Simulation summary

Compound & Symmetry & Theory & Remark & Result \\
\hline
orthorhombic Ag$_2$PbTe$_3$ & Imm2, No. 44 & HSE & - & unit cell volume 416.7 Å³; number of formula units Z 2; volume per atom 34.72 Å³ \\
orthorhombic AlCoNiCu & Pmmm, No. 47 & MACE-MPA-0 (machine-learned potential) & - & unit cell volume 46.35 Å³; number of atoms in the cell 4 \\
Mn3As2 & P42/mcm & r²SCAN & - & cell volume V (Z = 2) 204.1 Å³ \\
hexagonal Hf$_4$AlSnC$_2$ & P$\bar{6}$m2, No. 187 & PET-OMAD-S (machine-learned potential) & - & unit cell volume 133.0 Å³; number of atoms in the cell 8 \\
tetragonal ZrMnPt$_2$ & P4/mmm, No. 123 & SCAN+rVV10 & - & unit-cell volume 62.09 Å³; number of formula units Z 1 \\
monoclinic FeCo$_2$Ni$_3$Pt$_3$ & C2, No. 5 & r²SCAN & - & volume of the unit cell 225.5 Å³; number of formula units Z 2; volume per atom 12.53 Å³ \\
LaNi5H3 & P6mm & r²SCAN & - & unit cell volume (Z = 1) 95.13 Å³ \\
cubic MgPtIn & F$\bar{4}$3m, No. 216 & r²SCAN & - & cell volume (Z = 4) 252.4 Å³ \\
cubic BaSrFeTaO$_6$ & F$\bar{4}$3m, No. 216 & CHGNet 0.3.0 (machine-learned potential) & not the ground state & cell volume 535.2 Å³; number of atoms in the cell 40 \\
MoCu6Zn & P4/mmm & r²SCAN & - & unit cell volume (Z = 1) 98.80 Å³; volume per atom 12.35 Å³ \\
trigonal Fe$_2$Ni$_3$ & P$\bar{3}$m1, No. 164 & EAM (force field) & - & unit cell volume 109.2 Å³; number of formula units Z 2 \\
orthorhombic TiAl (titanium aluminide) & Cmcm, No. 63 & r²SCAN & - & cell volume V 130.7 Å³; number of atoms in the cell 8; volume per atom 16.34 Å³ \\
Al2PAs & P-4m2 & GFN1-xTB (tight binding) & - & unit cell volume (4 atoms) 85.81 Å³; volume per atom 21.45 Å³ \\
15R-ZnS & R3m & GGA-PBEsol & - & cell volume (hexagonal axes) 576.5 Å³; number of atoms in the cell 30 \\
tetragonal AgInW$_2$O$_8$ (silver indium tungstate) & I$\bar{4}$, No. 82 & GGA-PBE & - & volume of the conventional unit cell 308.1 Å³; number of atoms in the cell 24 \\
CuAlSi2P4 & Pmn21 & r²SCAN & - & cell volume V (Z = 2) 295.5 Å³; volume per atom 18.47 Å³ \\
trigonal GaInN$_2$ & P3m1, No. 156 & GGA-PBE & - & cell volume V 56.34 Å³; number of formula units Z 1; volume per atom 14.08 Å³ \\
orthorhombic CoCrO$_4$ (cobalt(II) chromate) & Cmcm, No. 63 & r2SCAN+U & - & unit cell volume (Z = 4) 285.4 Å³; volume per atom 11.89 Å³ \\
hexagonal BaSrTi$_2$S$_6$ & P$\bar{6}$m2, No. 187 & SevenNet-l3i5 (machine-learned potential) & - & unit cell volume 228.2 Å³; number of formula units Z 1 \\
trigonal Zr$_8$Si$_2$C$_7$ & P$\bar{3}$m1, No. 164 & r²SCAN & - & unit cell volume (17 atoms) 235.3 Å³ \\
tetragonal LaYO$_2$I$_2$ & P4mm, No. 99 & r2SCAN+rVV10 & - & volume of the unit cell 149.8 Å³; number of formula units Z 1; volume per atom 24.97 Å³ \\
cubic MgZnO$_2$ & F$\bar{4}$3m, No. 216 & GGA-PBE & - & unit cell volume 795.3 Å³; number of formula units Z 16; volume per atom 12.43 Å³ \\
triclinic Lu$_4$Ta$_{11}$ReO$_{36}$ & P1, No. 1 & r2SCANh & - & volume of the unit cell (Z = 1) 627.1 Å³ \\
orthorhombic dinickel silicide & - & revPBE & - & volume of the unit cell 134.8 Å³; number of atoms in the cell 12 \\